Q: What does r2SCAN give for chalcopyrite AgAlSe2?
A: The largest Pockels coefficient is 2.64 pm/V, the largest n3r is 39.7 pm/V and the largest n3r over the permittivity along the field is 4.69 pm/V.

Q: What does r2SCAN give for O2Si in I-43m?
A: The largest Pockels coefficient is 0.35 pm/V, the largest n3r is 0.91 pm/V, the largest n3r over the permittivity along the field is 0.29 pm/V and the refractive index is 1.372.
In the lab, O2Si (amorphous, fused silica) shows a refractive index of 1.55 (at 200 nm).

Q: What does r2SCAN give for BaGeO6Te in P312?
A: The largest Pockels coefficient is 0.82 pm/V, the largest n3r is 5.04 pm/V and the largest n3r over the permittivity along the field is 0.47 pm/V.

Task: estimate the r2SCAN result for AlNaP2S6 in Fdd2.
Answer: largest Pockels coefficient 0.96 pm/V, largest n3r 9.92 pm/V and largest n3r over the permittivity along the field 1.17 pm/V